Computed values

crystal; space group; functional; result
AgZn4; I4/m, No. 87; r2SCAN+D3(BJ)-ATM; "unit-cell volume 144.7 Å³; number of atoms in the cell 10; volume per atom 14.47 Å³"
Hg3Cd2S5; R3m; rev-vdW-DF2; "unit-cell volume (hexagonal axes) 719.8 Å³; number of formula units Z 3"
LaHfBi3; Pbcm; r2SCAN+rVV10; "unit-cell volume 602.0 Å³; number of atoms in the cell 20"
Fe5Si2B; I4/mcm, No. 140; DFT (r2SCAN); "unit-cell volume 335.7 Å³; number of formula units Z 4"
CeThO4; Pmmn, No. 59; DFT (r2SCAN); unit-cell volume (12 atoms) 168.5 Å³
Zr2WGe2Si4; C222, No. 21; DFT-LDA; "unit-cell volume 277.3 Å³; number of atoms in the cell 18"
bismuth oxysulfide (Bi2O2S); P-3m1, No. 164; AM05; "unit-cell volume 91.13 Å³; number of formula units Z 1; volume per atom 18.23 Å³"
Ti3CN2; P-3m1, No. 164; DFT-LDA; "unit-cell volume 55.96 Å³; number of formula units Z 1"